Calculated properties

r2SCAN meta-GGA run on H as an interstitial at the interface of Ti5Si3(10-11) on Si(001), 0.56×10¹⁴ per cm² (remark: an idealized interface; this method failed its lab check) finished: electron barrier change due to interface doping, Φ_Bn(doped) − Φ_Bn(clean) = 0.00 eV